Simulation summary

[r²SCAN] YbNi4As2 [P42/mnm]: E_f = -0.60 eV/atom
[r²SCAN+U] FeMoO4Br [P4/nmm]: E_f = -1.62 eV/atom